First-principles data

Formula, Space group, Functional, Remark, Result
AuCu3-type Al3U, -, BEEF-vdW, in its own antiferromagnetic order, total spin moment 0.00 μB/formula unit
Hf-Ru compound HfRu3, Pm-3m, PBE, doubtful, magnetic moment 0.00 μB per formula unit
Rh-Pd-Pt compound Rh2Pd3Pt3, Pmmm, r2SCAN, -, total magnetic moment per formula unit 4.34 μB
GaBa2Si2O7Cl, P4bm, HSE06, -, total magnetic moment 0.00 μB/formula unit
Pu-Rh-Al compound PuRhAl, P-62m, BLYP+SOC, not the ground state, total magnetization 4.53 μB per formula unit
Ag-Co-Cu-Al compound Ag3CoCu6Al2, Cm, PBEsol, another spin order may be lower, total spin moment 1.55 μB/formula unit
Ba-Mg-In compound BaMg2In2, I4/mmm, r2SCAN+rVV10, -, magnetic moment 0.00 μB per formula unit
manganese iron nitride Mn3FeN, P4/mmm, r2SCAN, -, total magnetic moment 0.31 μB per formula unit
cesium potassium molybdenum iodide Cs2KMoI6, Fm-3m, AM05, another spin order may be lower, net moment per formula unit 3.0 μB
CrSiSe3, R-3, LDA, other calculations of this phase find no net moment, magnetic moment 3.0 μB/formula unit
Cu2Co2N, P4/mmm, PBEsol, another spin order may be lower, net moment per formula unit 2.77 μB
Sr-Pt-Sn compound SrPtSn3, I4mm, PBE, -, total spin moment per formula unit 0.00 μB
lanthanum iron molybdenum oxide La2FeMoO6, P2_1/c, HSE06, -, magnetic moment 2.0 μB per formula unit
Tl2SeO3, C2/m, r2SCAN+rVV10, -, magnetic moment 0.00 μB per formula unit
rubidium gallium oxide Rb2Ga4O7, P-31m, r2SCAN, -, total magnetic moment 0.00 μB/formula unit
Mn-Pt-Cu compound Mn2PtCu, F222, HSE06, not the ground state, magnetic moment 9.06 μB per formula unit
Mn2K3Br2Cl5, I4/mmm, r2SCAN+U+rVV10, -, total spin moment per formula unit 0.00 μB
Ca-Mn-Sn compound CaMnSn, P4/nmm, WC, not the ground state, total magnetic moment per formula unit 3.59 μB
LiMg2CoFeS5, P1, r2SCAN, -, magnetic moment 2.0 μB/formula unit
Ca-Gd-Cd compound CaGd3Cd12, P-6m2, r2SCAN, another spin order may be lower, net moment 22.65 μB/formula unit
Y2NiGaGe5, Amm2, r2SCAN, -, total magnetic moment 0.00 μB per formula unit
cesium titanium sulfide CsTiS2, R3m, r2SCAN, another spin order may be lower, net moment 1.0 μB/formula unit
lithium tungsten indium phosphide LiWIn26P26, F-43m, r2SCAN+rVV10, -, magnetic moment per formula unit 0.00 μB
silver osmium oxide AgOsO3, Fd-3m, PBEsol, -, magnetic moment per formula unit 0.00 μB